First-principles data

potassium diiodoaurate(I) (R-3m)
functional: r2SCAN+rVV10
density of states effective mass for electrons: 0.56 m_e
effective density of states in the conduction band at 300 K: 1.1e+19 cm^-3
energy offset of the second conduction band from the first: 2.23 eV
hole effective mass: 1.8 m_e
DOS effective mass m*_DOS (holes): 3.5 m_e
VB effective density of states at 300 K: 1.6e+20 cm^-3

BaSrTeSe (R3m)
functional: r2SCAN+rVV10
density of states effective mass for electrons: 0.98 m_e
effective density of states in the conduction band at 300 K: 2.4e+19 cm^-3
energy offset of the second conduction band from the first: 2.40 eV
hole effective mass: 0.75 m_e
DOS effective mass m*_DOS (holes): 1.2 m_e
VB effective density of states at 300 K: 3.4e+19 cm^-3

MgNb2Rh3Sb3 (Cc)
functional: DFT (r2SCAN)
density of states effective mass for electrons: 0.81 m_e
effective density of states in the conduction band at 300 K: 1.8e+19 cm^-3
energy offset of the second conduction band from the first: 0.39 eV
hole effective mass: 2.4 m_e
DOS effective mass m*_DOS (holes): 5.6 m_e
VB effective density of states at 300 K: 3.4e+20 cm^-3

CsLiCrO4 (P21/c)
functional: DFT (r2SCAN)
density of states effective mass for electrons: 15 m_e
effective density of states in the conduction band at 300 K: 1.4e+21 cm^-3
energy offset of the second conduction band from the first: 0.00 eV
hole effective mass: 13 m_e
DOS effective mass m*_DOS (holes): 11 m_e
VB effective density of states at 300 K: 9.3e+20 cm^-3

TlAg2VCl6 (P1)
functional: r2SCAN+U+rVV10
density of states effective mass for electrons: 2.2 m_e
effective density of states in the conduction band at 300 K: 8.3e+19 cm^-3
energy offset of the next same-spin conduction band: 1.43 eV
separation between the spin-up and spin-down conduction band minima: 1.26 eV
hole effective mass: 2.0 m_e
DOS effective mass m*_DOS (holes): 3.0 m_e

strontium thioaluminate (Fddd)
functional: DFT (r2SCAN)
density of states effective mass for electrons: 0.86 m_e
effective density of states in the conduction band at 300 K: 2e+19 cm^-3
energy offset of the second conduction band from the first: 0.06 eV
hole effective mass: 1.2 m_e
DOS effective mass m*_DOS (holes): 2.4 m_e
VB effective density of states at 300 K: 9.2e+19 cm^-3

Ag3SnCl7 (Cm)
functional: r2SCAN+rVV10
density of states effective mass for electrons: 0.51 m_e
effective density of states in the conduction band at 300 K: 9e+18 cm^-3
energy offset of the second conduction band from the first: 1.84 eV
hole effective mass: 3.4 m_e
DOS effective mass m*_DOS (holes): 4.3 m_e
VB effective density of states at 300 K: 2.2e+20 cm^-3

Cs3Ge2Br9 (P3m1)
functional: r2SCAN+rVV10
density of states effective mass for electrons: 0.56 m_e
effective density of states in the conduction band at 300 K: 1.1e+19 cm^-3
energy offset of the second conduction band from the first: 2.82 eV
hole effective mass: 1.3 m_e
DOS effective mass m*_DOS (holes): 2.6 m_e
VB effective density of states at 300 K: 1e+20 cm^-3

LiCeBe2H8 (P-3)
functional: DFT (r2SCAN)
density of states effective mass for electrons: 25 m_e
effective density of states in the conduction band at 300 K: 3.2e+21 cm^-3
energy offset of the next same-spin conduction band: 0.03 eV
separation between the spin-up and spin-down conduction band minima: 0.62 eV
DOS effective mass m*_DOS (holes): 27 m_e
VB effective density of states at 300 K: 3.6e+21 cm^-3

SrPb2P2 (R-3m)
functional: r2SCAN+rVV10
density of states effective mass for electrons: 0.19 m_e
effective density of states in the conduction band at 300 K: 2e+18 cm^-3
energy offset of the second conduction band from the first: 1.61 eV
hole effective mass: 0.29 m_e
DOS effective mass m*_DOS (holes): 0.27 m_e
VB effective density of states at 300 K: 3.5e+18 cm^-3

CsHoBeS3 (Cmcm)
functional: r2SCAN+rVV10
density of states effective mass for electrons: 0.77 m_e
effective density of states in the conduction band at 300 K: 1.7e+19 cm^-3
energy offset of the second conduction band from the first: 0.36 eV
hole effective mass: 0.91 m_e
DOS effective mass m*_DOS (holes): 1.8 m_e
VB effective density of states at 300 K: 6e+19 cm^-3

BaY2GeN4 (Cmcm)
functional: DFT (r2SCAN)
density of states effective mass for electrons: 0.52 m_e
effective density of states in the conduction band at 300 K: 9.5e+18 cm^-3
energy offset of the second conduction band from the first: 0.15 eV
hole effective mass: 1.4 m_e
DOS effective mass m*_DOS (holes): 6.5 m_e
VB effective density of states at 300 K: 4.1e+20 cm^-3

Gd3WO6(BO3) (P63)
functional: DFT (r2SCAN)
density of states effective mass for electrons: 2.5 m_e
effective density of states in the conduction band at 300 K: 9.7e+19 cm^-3
energy offset of the next same-spin conduction band: 0.18 eV
separation between the spin-up and spin-down conduction band minima: 0.02 eV
hole effective mass: 3.9 m_e
DOS effective mass m*_DOS (holes): 3.0 m_e

KBeInF6 (P21/m)
functional: DFT (r2SCAN)
density of states effective mass for electrons: 0.74 m_e
effective density of states in the conduction band at 300 K: 1.6e+19 cm^-3
energy offset of the second conduction band from the first: 2.11 eV
hole effective mass: 11 m_e
DOS effective mass m*_DOS (holes): 11 m_e
VB effective density of states at 300 K: 9.4e+20 cm^-3

BaTaV2O8 (P1)
functional: r2SCAN+U
density of states effective mass for electrons: 1.3 m_e
effective density of states in the conduction band at 300 K: 3.9e+19 cm^-3
energy offset of the next same-spin conduction band: 0.22 eV
hole effective mass: 8.4 m_e
DOS effective mass m*_DOS (holes): 10 m_e
VB effective density of states at 300 K: 7.9e+20 cm^-3

Li(NH3)2NH2 (C2221)
functional: r2SCAN+rVV10
density of states effective mass for electrons: 0.49 m_e
effective density of states in the conduction band at 300 K: 8.6e+18 cm^-3
energy offset of the second conduction band from the first: 2.14 eV
hole effective mass: 9.3 m_e
DOS effective mass m*_DOS (holes): 19 m_e
VB effective density of states at 300 K: 2e+21 cm^-3

NaAg2EuF8 (I422)
functional: DFT (r2SCAN)
density of states effective mass for electrons: 17 m_e
effective density of states in the conduction band at 300 K: 1.7e+21 cm^-3
energy offset of the next same-spin conduction band: 3.94 eV
separation between the spin-up and spin-down conduction band minima: 0.27 eV
hole effective mass: 11 m_e
DOS effective mass m*_DOS (holes): 11 m_e

Ba4MnTaO8 (Cmmm)
functional: r2SCAN+U
density of states effective mass for electrons: 2.2 m_e
effective density of states in the conduction band at 300 K: 8.4e+19 cm^-3
energy offset of the next same-spin conduction band: 1.39 eV
hole effective mass: 0.76 m_e
DOS effective mass m*_DOS (holes): 2.1 m_e
VB effective density of states at 300 K: 7.8e+19 cm^-3

K3EuSi2O7 (P63/mmc)
functional: DFT (r2SCAN)
density of states effective mass for electrons: 4.3 m_e
effective density of states in the conduction band at 300 K: 2.2e+20 cm^-3
energy offset of the next same-spin conduction band: 0.00 eV
separation between the spin-up and spin-down conduction band minima: 3.21 eV
hole effective mass: 13 m_e
DOS effective mass m*_DOS (holes): 10 m_e

Sr6ScCr(BO3)6 (R-3)
functional: r2SCAN+U
density of states effective mass for electrons: 6.1 m_e
effective density of states in the conduction band at 300 K: 3.8e+20 cm^-3
energy offset of the next same-spin conduction band: 0.00 eV
separation between the spin-up and spin-down conduction band minima: 0.62 eV
hole effective mass: 24 m_e
DOS effective mass m*_DOS (holes): 14 m_e

Cs4Y2O4(O2) (C2/m)
functional: DFT (r2SCAN)
density of states effective mass for electrons: 1.9 m_e
effective density of states in the conduction band at 300 K: 6.7e+19 cm^-3
energy offset of the second conduction band from the first: 0.05 eV
hole effective mass: 2.1 m_e
DOS effective mass m*_DOS (holes): 6.0 m_e
VB effective density of states at 300 K: 3.7e+20 cm^-3

V4O3F9 (P1)
functional: r2SCAN+U
density of states effective mass for electrons: 5.5 m_e
effective density of states in the conduction band at 300 K: 3.3e+20 cm^-3
energy offset of the next same-spin conduction band: 0.30 eV
separation between the spin-up and spin-down conduction band minima: 0.54 eV
hole effective mass: 4.7 m_e
DOS effective mass m*_DOS (holes): 7.1 m_e

Ba2B4Se13 (P21/c)
functional: DFT (r2SCAN)
density of states effective mass for electrons: 1.3 m_e
effective density of states in the conduction band at 300 K: 3.6e+19 cm^-3
energy offset of the second conduction band from the first: 0.06 eV
hole effective mass: 3.0 m_e
DOS effective mass m*_DOS (holes): 3.4 m_e
VB effective density of states at 300 K: 1.6e+20 cm^-3

Cs3Pd2Cl7 (I4/mmm)
functional: r2SCAN+rVV10
density of states effective mass for electrons: 2.4 m_e
effective density of states in the conduction band at 300 K: 9.2e+19 cm^-3
energy offset of the next same-spin conduction band: 0.13 eV
hole effective mass: 0.49 m_e
DOS effective mass m*_DOS (holes): 3.4 m_e
VB effective density of states at 300 K: 1.5e+20 cm^-3

Ba2YCu3O6F (Pmmm)
functional: DFT (r2SCAN)
density of states effective mass for electrons: 1.3 m_e
effective density of states in the conduction band at 300 K: 3.7e+19 cm^-3
energy offset of the next same-spin conduction band: 0.02 eV
hole effective mass: 0.68 m_e
DOS effective mass m*_DOS (holes): 2.8 m_e
VB effective density of states at 300 K: 1.2e+20 cm^-3

Sr2TiO(AsO4)2 (Cc)
functional: DFT (r2SCAN)
density of states effective mass for electrons: 4.5 m_e
effective density of states in the conduction band at 300 K: 2.4e+20 cm^-3
energy offset of the second conduction band from the first: 0.06 eV
hole effective mass: 5.5 m_e
DOS effective mass m*_DOS (holes): 8.1 m_e
VB effective density of states at 300 K: 5.8e+20 cm^-3

K3Ta2AsS11 (Cc)
functional: DFT (r2SCAN)
density of states effective mass for electrons: 3.8 m_e
effective density of states in the conduction band at 300 K: 1.9e+20 cm^-3
energy offset of the second conduction band from the first: 0.00 eV
hole effective mass: 10 m_e
DOS effective mass m*_DOS (holes): 7.5 m_e
VB effective density of states at 300 K: 5.2e+20 cm^-3

half-Heusler ScPdSb (F-43m)
functional: DFT (r2SCAN)
density of states effective mass for electrons: 2.6 m_e
effective density of states in the conduction band at 300 K: 1.1e+20 cm^-3
energy offset of the second conduction band from the first: 0.94 eV
hole effective mass: 0.34 m_e
DOS effective mass m*_DOS (holes): 1.1 m_e
VB effective density of states at 300 K: 2.8e+19 cm^-3

TlAgMnI4 (I-4)
functional: r2SCAN+U+rVV10
density of states effective mass for electrons: 0.94 m_e
effective density of states in the conduction band at 300 K: 2.3e+19 cm^-3
energy offset of the next same-spin conduction band: 0.12 eV
hole effective mass: 4.5 m_e
DOS effective mass m*_DOS (holes): 5.1 m_e
VB effective density of states at 300 K: 2.9e+20 cm^-3

SrCaPdO3 (C2/m)
functional: DFT (r2SCAN)
density of states effective mass for electrons: 1.5 m_e
effective density of states in the conduction band at 300 K: 4.7e+19 cm^-3
energy offset of the second conduction band from the first: 0.11 eV
hole effective mass: 1.8 m_e
DOS effective mass m*_DOS (holes): 5.7 m_e
VB effective density of states at 300 K: 3.5e+20 cm^-3

AgBiF4 (I41/amd)
functional: DFT (r2SCAN)
density of states effective mass for electrons: 4.3 m_e
effective density of states in the conduction band at 300 K: 2.2e+20 cm^-3
energy offset of the second conduction band from the first: 1.02 eV
hole effective mass: 11 m_e
DOS effective mass m*_DOS (holes): 8.6 m_e
VB effective density of states at 300 K: 6.3e+20 cm^-3

Sr2Pb2HoCu3O8 (P4/mmm)
functional: DFT (r2SCAN)
density of states effective mass for electrons: 1.5 m_e
effective density of states in the conduction band at 300 K: 4.8e+19 cm^-3
energy offset of the next same-spin conduction band: 0.00 eV
hole effective mass: 0.58 m_e
DOS effective mass m*_DOS (holes): 2.7 m_e
VB effective density of states at 300 K: 1.1e+20 cm^-3